Simulation summary

Formula; Space group; Case; Functional; Remark; Result
h-BN; -; vacancy–B complex (V_N–B_N); HSE06; -; "binding energy Eb (positive = bound) for (B_N-V_N)⁺ from B_N⁰ + V_N⁺ 0.82 eV; binding energy Eb (positive = bound) for (B_N-V_N)⁰ from B_N⁰ + V_N⁰ 2.02 eV"
GaN; -; vacancy–P complex (V_N–P_N); HSE06; -; "binding energy Eb (positive = bound) for Fermi energy at the valence band edge 0.13 eV; binding energy Eb (positive = bound) for Fermi energy at mid-gap 0.30 eV; binding energy Eb (positive = bound) for Fermi energy at the conduction band edge 1.04 eV; binding energy Eb (positive = bound) for neutral defects 0.68 eV"
α-Al₂O₃; -; vacancy–La complex (V_Al–La_Al); r2SCAN; "La_Al–v_Al(+2) can rearrange into a lower defect; the host may rearrange around La_Al–v_Al(+2); La_Al–v_Al can rearrange into a lower defect; the host may rearrange around v_Al(+1); v_Al can rearrange into a lower defect"; binding energy Eb (positive = bound) for (La_Al-V_Al)²⁺ from La_Al⁺ + V_Al⁺ 1.24 eV
HfZrO₄; Pc; vacancy–Y complex (V_O–Y_Hf), ordered mixed crystal; HSE06; -; "binding energy Eb (positive = bound) for Fermi energy at mid-gap 0.66 eV; binding energy Eb (positive = bound) for Fermi energy at the conduction band edge -0.16 eV; binding energy Eb (positive = bound) for neutral defects 3.77 eV"